crystal	space group	method	result
Ag3BiSe4	I-42m, #121	r2SCAN+rVV10	cell volume V (Z = 2) 444.5 Å³
VPtSi	F-43m	PET-OMat-S (machine-learned potential)	cell volume V (Z = 4) 197.5 Å³
BiCdO2Cl	Pnma, #62	HSE06+D3	cell volume V 398.0 Å³; number of atoms in the cell 20; volume per atom 19.90 Å³
In2O3	C2/m	DFT-r2SCAN	cell volume V (Z = 6) 367.3 Å³
Sr2CdZnO2S2	P3m1, #156	LAK	cell volume V 168.9 Å³; number of atoms in the cell 8
KRb3Li4Te4	Amm2, #38	DFT-r2SCAN	cell volume V (24 atoms) 768.7 Å³
Ta3Ti3CN2	P3m1, #156	r2SCAN+SOC	cell volume V 116.8 Å³; number of formula units Z 1
CrMo3Ru2	R-3m, #166	DFT-PBEsol	cell volume V (hexagonal axes) 258.8 Å³; number of atoms in the cell 18
rock salt TmAs	-	B3LYP	cell volume V 194.2 Å³; number of formula units Z 4
Ni8Pt2Sb	C2/m, #12	DFT-r2SCAN	cell volume V 268.6 Å³; number of atoms in the cell 22
Ti5Si2N3	Immm, #71	DFT-PBEsol	cell volume V (20 atoms) 237.0 Å³; volume per atom 11.85 Å³
MgAl3Ge	P4/nmm, #129	DFT-r2SCAN	cell volume V 174.6 Å³; number of atoms in the cell 10; volume per atom 17.46 Å³